1. Y3Ni2PtIn3 (space group P-62m): r2SCAN meta-GGA ΔE_hull 59 meV atom⁻¹, cohesive energy Ec 4.54 eV/atom, density of states at the Fermi energy 0.90 per eV per atom, bare linear specific-heat coefficient γb 19.08 mJ/(mol K²), mass density 8.21 g/cm3, formation enthalpy with spin-orbit coupling -0.697 eV/atom